DFT results

r2SCAN+U predicts that SrLa3Fe4O12 in Pm has a volume of the unit cell (20 atoms) of 240.2 Å³. CHGNet 0.3.0 (machine-learned potential) gives Y<sub>2</sub>Sc<sub>2</sub>AlIn<sub>3</sub>N<sub>8</sub> in P2 a volume of the unit cell of 205.0 Å³ and a number of formula units Z of 1. r2SCAN gives AuCu<sub>3</sub>In<sub>2</sub> in Amm2 a volume of the unit cell (Z = 2) of 190.4 Å³ and a volume per atom of 15.87 Å³. r2SCAN predicts that TiNiBC in P4/nmm has a volume of the unit cell (8 atoms) of 76.88 Å³. r2SCAN+rVV10 predicts that Na<sub>15</sub>Sn<sub>4</sub>ReO<sub>18</sub>F<sub>2</sub> in P2 has a volume of the unit cell of 480.0 Å³, a number of formula units Z of 1 and a volume per atom of 12.00 Å³. PET-OMAD-S (machine-learned potential) predicts that ZnSbAs in P3m1 has a volume of the unit cell of 63.18 Å³, a number of formula units Z of 1 and a volume per atom of 21.06 Å³. PBE predicts that RbGdTe<sub>2</sub> in R-3m has a volume of the unit cell (hexagonal axes) of 465.4 Å³ and a number of formula units Z of 3. r2SCAN+rVV10 gives Mg<sub>3</sub>VN<sub>2</sub>Se<sub>2</sub> in P2<sub>1</sub>/m a volume of the unit cell of 493.4 Å³ and a number of atoms in the cell of 32. r2SCAN predicts that AlGaN<sub>2</sub> in P4/mmm has a volume of the unit cell of 35.34 Å³ and a number of formula units Z of 1. PET-OMAD-S (machine-learned potential) predicts that Ag2CdTiSe2Te2 in Fmm2 has a volume of the unit cell of 908.3 Å³ and a number of atoms in the cell of 32. PBEsol gives AlCuS<sub>2</sub> in R-3m a volume of the unit cell (hexagonal axes) of 220.1 Å³ and a number of atoms in the cell of 12. r2SCAN gives Au<sub>3</sub>AgSn<sub>3</sub> in R-3 a volume of the unit cell (hexagonal axes) of 991.3 Å³ and a number of formula units Z of 6. r2SCAN gives CoPt2Pd2 in I4mm a volume of the unit cell of 143.7 Å³ and a number of formula units Z of 2. PBEsol predicts that CoNi2Si6 in P-3m1 has a volume of the unit cell of 114.5 Å³ and a number of atoms in the cell of 9. r2SCAN gives Ba<sub>2</sub>Sb in I4/mmm a volume of the unit cell of 523.4 Å³, a number of formula units Z of 4 and a volume per atom of 43.62 Å³. rev-vdW-DF2 gives ScGe2GaTe5 in P3m1 a volume of the unit cell of 250.7 Å³, a number of atoms in the cell of 9 and a volume per atom of 27.85 Å³.